A N atom occupying a S lattice site in sulvanite VCu3S4 (space group No. 215) (under the most favorable growth conditions for the defect) was studied in r2SCAN with HSE06 band edges (remark: further charges may be stable), where its formation energy with Fermi level in mid gap equals 2.14 eV. Within r2SCAN+rVV10 with HSE06 band edges, I-4 ZnAl2Se4(100) on Fd-3m Ge(100) is found to have a valence offset (film less substrate) of -1.66 eV and a conduction offset (film less substrate) of 0.90 eV.